Crystal & Space group & Method & Result \\
\hline
FeV3O8 & C2 & r2SCAN+U & unit cell volume (Z = 2) 540.7 Å³ \\
C6H8N4S & P21/c & r2SCAN+rVV10 & unit-cell volume (Z = 4) 747.1 Å³; volume per atom 9.830 Å³ \\
Ta$_6$Ru$_5$Rh & C2/m, no. 12 & r2SCAN & volume of the conventional unit cell (Z = 2) 377.8 Å³ \\
FeRuP & Pnma, no. 62 & r2SCAN & conventional cell volume (12 atoms) 156.0 Å³ \\
RbIrS$_2$ & R$\bar{3}$m, no. 166 & SOGGA & unit cell volume (hexagonal axes, Z = 3) 243.3 Å³ \\
ZnWO$_4$ & P2/c, no. 13 & PET-OMAD-S (machine-learned potential) & cell volume (Z = 2) 131.3 Å³ \\
MnCl & P-3m1 & r2SCAN+rVV10 & volume of the conventional unit cell (4 atoms) 82.16 Å³; volume per atom 20.54 Å³ \\
KEuBr$_3$ & R$\bar{3}$, no. 148 & r2SCAN+rVV10 & unit cell volume (hexagonal axes) 1125 Å³; number of atoms in the cell 30; volume per atom 37.51 Å³ \\
PbSi2CGe2 & P3m1 & PET-OMAD-S (machine-learned potential) & unit cell volume (Z = 1) 110.4 Å³; volume per atom 18.39 Å³ \\
La2MnSiO6 & R-3 & r2SCAN+U & volume of the conventional unit cell (hexagonal axes, Z = 3) 349.5 Å³ \\
RaBaTe$_2$ & P4/mmm, no. 123 & HSEsol & unit cell volume (4 atoms) 150.4 Å³; volume per atom 37.60 Å³ \\
Er2RuSn2SiTe & P4/nmm & r2SCAN & unit cell volume 330.7 Å³; number of formula units Z 2; volume per atom 23.62 Å³ \\